Calculated properties

| formula | symmetry | theory | states at Fermi level with spin-orbit coupling [per eV per atom] |
|---|---|---|---|
| Y8Sn5P | I-4 | r²SCAN | 0.61 |